First-principles data

crystal & space group & method & result \\
\hline
C6H15BrN3NaO3 & P31c & r2SCAN+rVV10 shifted to the HSE06 gap & refractive index at long wavelengths 1.64; electronic permittivity 2.70; refractive index at 589 nm 1.66; birefringence at long wavelengths 0.002; birefringence at 589 nm 0.002; Abbe number 59 \\
NaCdIn2(PO4)3 & C2/c & r2SCAN shifted to the HSE06 gap & refractive index at long wavelengths 1.66; electronic permittivity 2.76; refractive index at 589 nm 1.68; birefringence at long wavelengths 0.029; birefringence at 589 nm 0.030; Abbe number 62 \\
GaAl(BO$_{3}$)$_{2}$ & R$\bar{3}$ & r2SCAN shifted to the HSE06 gap & refractive index at long wavelengths 1.75; electronic permittivity 3.08; refractive index at 589 nm 1.77; birefringence at long wavelengths 0.069; birefringence at 589 nm 0.072; Abbe number 80 \\
CuZrI$_{6}$ & C2 & r2SCAN+rVV10 shifted to the HSE06 gap & refractive index at long wavelengths 2.60; electronic permittivity 6.75; refractive index at 589 nm 2.17; birefringence at long wavelengths 0.251; birefringence at 589 nm 0.201; onset of direct absorption at 1 per μm 1.08 eV \\
La$_{3}$CuCo$_{2}$O$_{9}$ & P$\bar{3}$c1 & r2SCAN+U shifted to the HSE06 gap & refractive index at long wavelengths 3.43; electronic permittivity 11.7; refractive index at 589 nm 2.72; birefringence at long wavelengths 0.202; birefringence at 589 nm 1.216; onset of direct absorption at 1 per μm 1.41 eV \\
Li2FeAlO4 & Pc & r2SCAN+U shifted to the HSE06 gap & refractive index at long wavelengths 1.74; electronic permittivity 3.04; refractive index at 589 nm 1.77; birefringence at long wavelengths 0.020; birefringence at 589 nm 0.023; Abbe number 33 \\
monoclinic UAg₃I₂F₆ & C2/m & r2SCAN+U shifted to the HSE06 gap & refractive index at long wavelengths 1.88; electronic permittivity 3.54; refractive index at 589 nm 1.94; birefringence at long wavelengths 0.130; birefringence at 589 nm 0.146; Abbe number 19 \\
Rb$_{3}$La$_{2}$BiSe$_{6}$ & C2/m & r2SCAN shifted to the HSE06 gap + SOC & refractive index at long wavelengths 2.46; electronic permittivity 6.05; refractive index at 589 nm 2.75; birefringence at long wavelengths 0.182; birefringence at 589 nm 0.288; Abbe number 4.4 \\